Computed values

Compound  Symmetry  Method  Enthalpy of formation [eV/atom]  observed
RhCuAl6  P-6m2, hexagonal  PET-OMat-S (machine-learned potential)  -0.29  -
defect chalcopyrite HgGa2S4  I-4  rVV10  -0.56  -
LaCuGe  P63/mmc  r²SCAN  -0.74  -
KBN2H6  P21  r2SCAN+rVV10  -0.31  -
CrO3 (chromium trioxide)  Ama2, orthorhombic  r2SCAN+rVV10  -1.66  formation enthalpy -140.9 kcal/mol (298 K)
K4Na2PSb  P-6m2, hexagonal  HSE06  -0.40  -
Mg2C3  Pnnm  r²SCAN  0.06  formation enthalpy 79.5 kJ/mol (298 K)
HoTi2Al  P-1, triclinic  r²SCAN  -0.23  -